DFT results

tetragonal tantalum monophosphide in No. 109 was studied in rMGGAC, where its reflectance R at λ = 589 nm equals 46.31 %, its refractive index at 589 nm equals 3.971, its absorption index k at 589 nm equals 2.208, its refractive index at 193 nm equals 2.488 and its absorption index k at 193 nm equals 2.337.

orthorhombic Ge4 La5 in No. 62 was studied in r2SCAN, where its resistivity × MFP, worst axis equals 217 ×10⁻¹⁶ Ω m² and its transport spin polarization equals 54 %.

Within r2SCAN+U+rVV10, Rb3VCl7 in P4/mbm is found to have a m* of holes parallel to the (001) plane of 6.1 mₑ and a hole effective mass along [001] of 10 mₑ.

The carbon self-interstitial complexed with an oxygen interstitial defect (C_i–O_i) in 4H-carborundum was studied in r2SCAN, where its (2+/+) double donor level above the valence band equals 0.77 eV, its (+/0) donor level above the valence band equals 1.63 eV, its (0/-) acceptor level above the valence band equals 2.24 eV and its (-/2-) double acceptor level above the valence band equals 2.64 eV.

The (1-10) surface of Cu2ZnSnSe3S in P1 (ending in ZnSe over CuSe, from the bulk band edges) was studied in HSE06, where its VBM depth below vacuum equals 6.14 eV.

Within PBEsol, Ga3Al2P2As3 in R3m is found to have a mean atomic volume of 21.7 Å³ per atom.

Within r2SCAN, rhombohedral Au6 Ga3 La2 in No. 167 is found to have an absorptive part of the interband relative permittivity at 3 eV of 12 and an absorptive part of the interband relative permittivity at 5 eV of 6.9.

Within r2SCAN + SOC, negative charge carriers (e⁻) in β-quartz-type aluminium orthophosphate is found to have a Seebeck coefficient α for a doping density of 1e+18/cm³ at 900 K of -559 uV/K, a Seebeck coefficient α for a doping density of 1e+19/cm³ at 900 K of -362 uV/K and a Seebeck coefficient α for a doping density of 1e+20/cm³ at 900 K of -179 uV/K.

orthorhombic B2 O4 Yb1 in No. 60 was studied in HSE06, where its calculated bandgap equals 2.12 eV.

monoclinic Ag3 Pd1 Sr1 in No. 11 was studied in r2SCAN, where its average Bader charge of Sr equals 1.37 e, its average Bader charge of Pd equals -0.70 e and its average Bader charge of Ag equals -0.22 e.

triclinic Cl8 Li1 Rb1 Sb2 in No. 2 was studied in r2SCAN+rVV10, where its nearest-neighbour bond length d(Li–Cl) equals 2.42 Å, its nearest-neighbour bond length d(Sb–Cl) equals 2.42 Å and its nearest-neighbour bond length d(Rb–Cl) equals 3.16 Å.

monoclinic Ac1 Al1 H8 Na2 in No. 10 was studied in r2SCAN, where its hole eff. mass (b direction) equals 0.52 mₑ, its m_h* along a equals 0.58 mₑ and its effective hole mass along the ab-plane normal equals 24 mₑ.

Within r2SCAN+rVV10 shifted to the HSE06 gap, orthorhombic Br1 Cl1 Li1 Rb1 in No. 63 is found to have a refractive index in the long-wavelength limit of 1.63, a high-frequency relative permittivity of 2.67, a refractive index at 589 nm of 1.65, a birefringence Δn at long wavelengths of 0.013, a Δn at 589 nm of 0.013 and a ν_d of 44.

Within r2SCAN, a neutral missing vanadium atom (Va_V) (site 1 of 5) in monoclinic Fe1 V11 in No. 12 (24-atom cell, Fe-rich) is found to have a ΔE_f of 2.44 eV.

Within r2SCAN, AuPb3 in Pm-3m is found to have a bulk modulus of 56 GPa.

monoclinic Ca3 Hf2 N6 Ta1 in No. 12 was studied in r2SCAN, where its reflectivity at 450 nm equals 27 %, its reflectivity at 550 nm equals 19 %, its reflectivity at 633 nm equals 13 % and its reflectivity at 650 nm equals 12 %.